First-principles data

[DFT-PBE] WSiO4 (No. 119): volume of the conventional unit cell = 132.0 Å³, number of atoms in the cell = 12, volume per atom = 11.00 Å³
[DFT (LDA)] Cr2As (P4/nmm): volume of the unit cell (Z = 2) = 73.75 Å³, volume per atom = 12.29 Å³
[DFT-r2SCAN] CaMg2(SO4)3 (No. 176): unit cell volume (Z = 2) = 442.8 Å³, volume per atom = 12.30 Å³
[DFT-r2SCAN] ScMn2Al4 (No. 139): unit-cell volume = 219.2 Å³, number of atoms in the cell = 14, volume per atom = 15.66 Å³
[DFT-PBE] BaHgO2 (No. 166): volume of the conventional unit cell (hexagonal axes, 12 atoms) = 305.2 Å³, volume per atom = 25.43 Å³
[PET-OMAD-S (machine-learned potential)] ZnSnNAs (No. 160): volume of the conventional unit cell (hexagonal axes, 12 atoms) = 224.5 Å³
[DFT-r2SCAN] Nb2Ni (No. 69): unit cell volume (Z = 4) = 184.6 Å³
[PET-OMAD-S+D3(BJ) (machine-learned potential)] I8Br3Cl (No. 1): unit-cell volume (12 atoms) = 426.9 Å³, volume per atom = 35.57 Å³
[DFT-PBEsol] HfIn3N4 (No. 221): unit-cell volume = 101.3 Å³, number of atoms in the cell = 8, volume per atom = 12.66 Å³
[DFT-r2SCAN] FePtAl2 (No. 123): unit cell volume (4 atoms) = 54.12 Å³, volume per atom = 13.53 Å³
[DFT-r2SCAN] Ca4DyO(BO3)3 (No. 8): unit cell volume = 444.6 Å³, number of atoms in the cell = 36
[rMS-RPBEl] LiLuTe2 (P-3m1): unit cell volume = 112.5 Å³, number of formula units Z = 1